Calculations on Zr2WSi2 (space group P4/mbm) with r2SCAN yield a unit-cell volume (Z = 2) of 170.3 Å³. With PBE, we obtain for AsEuLi (space group P-62m) a unit cell volume of 202.1 Å³ and a number of formula units Z of 3. Calculations on MoP (space group Pnma) with PBE yield a cell volume of 116.6 Å³ and a number of atoms in the cell of 8. Calculations on Ba2Ca6La3Sr (space group I4mm) with r2SCAN yield a unit-cell volume of 1105 Å³, a number of atoms in the cell of 24 and a volume per atom of 46.03 Å³. With r2SCAN, we obtain for BMnO4V (space group Pnma) a cell volume V (28 atoms) of 273.6 Å³ and a volume per atom of 9.770 Å³. With r2SCAN, we obtain for AuBa2Mg (space group Amm2) a cell volume V (Z = 2) of 308.1 Å³. With r2SCAN, we obtain for TiVCrAl (space group F-43m) a volume of the conventional unit cell of 241.9 Å³, a number of atoms in the cell of 16 and a volume per atom of 15.12 Å³. With SevenNet-l3i5 (machine-learned potential), we obtain for chalcopyrite CuInSe2 a unit cell volume of 406.3 Å³, a number of formula units Z of 4 and a volume per atom of 25.39 Å³. With HSE06, we obtain for AlGaRu (space group Fdd2) a unit cell volume (Z = 8) of 329.3 Å³. Calculations on FeNbCl6 (space group P-1) with r2SCAN+U yield a conventional cell volume (8 atoms) of 185.4 Å³. Calculations on Mg2Sn2PAs3 (space group P1) with MACE-MPA-0 (machine-learned potential) yield a conventional cell volume (8 atoms) of 220.4 Å³. Calculations on V15WFe4 (space group P4/mmm) with r2SCAN yield a cell volume V of 258.6 Å³ and a number of atoms in the cell of 20.